Computed values

| formula | symmetry | functional | result |
|---|---|---|---|
| PdNiSn2 | Pmn21 | GGA-PBEsol | cell volume (8 atoms) 141.6 Å³; volume per atom 17.70 Å³ |
| tetragonal Na2MgSnS4 | I-42m | GGA-PBEsol | conventional cell volume (Z = 2) 339.1 Å³ |
| orthorhombic Ti2MoAl2 | Amm2 | PET-OMAD-S (machine-learned potential) | cell volume V (10 atoms) 155.9 Å³ |
| monoclinic Zn4Se2STe | Pm | Stillinger-Weber (force field) | unit cell volume 188.7 Å³; number of atoms in the cell 8 |
| tetragonal Co2Ni3P3 | I4/mmm | r²SCAN | unit-cell volume (Z = 4) 394.9 Å³ |
| monoclinic Ga2AlAs3 | Cc | GGA-PBEsol | unit cell volume 545.1 Å³; number of atoms in the cell 24; volume per atom 22.71 Å³ |
| tetragonal Ta3HfO8 | I4/mmm | MACE-MPA-0 (machine-learned potential) | unit-cell volume (24 atoms) 253.3 Å³ |
| rhombohedral ZnFeScO4 | R3m | r2SCAN+U+rVV10 | unit cell volume (hexagonal axes, Z = 3) 239.4 Å³; volume per atom 11.40 Å³ |
| Cd4SnSiO8 | P2/m | SevenNet-0 (machine-learned potential) | unit cell volume 172.7 Å³; number of formula units Z 1 |
| monoclinic Bi4As8O17 | Pc | r2SCAN+rVV10 | volume of the conventional unit cell (58 atoms) 906.0 Å³ |
| Ga2Al2P3Cl3 | C2 | GGA-PBEsol | cell volume 397.9 Å³; number of formula units Z 2; volume per atom 19.89 Å³ |
| WTiSSe3 | P3m1 | GFN1-xTB (tight binding) | volume of the conventional unit cell 109.6 Å³; number of formula units Z 1 |
| tetragonal Na2InGaSe4 | I-4 | OFR2 | volume of the unit cell (16 atoms) 445.8 Å³ |
| monoclinic Ni7Li4Cu | Pm | MACE-MPA-0 (machine-learned potential) | unit cell volume (Z = 1) 138.4 Å³ |
| monoclinic InGa3Al4P6As2 | Pm | GFN1-xTB (tight binding) | conventional cell volume 358.9 Å³; number of atoms in the cell 16 |
| trigonal GeBiSb3Te7 | P3m1 | rev-vdW-DF2 | unit cell volume (12 atoms) 384.9 Å³ |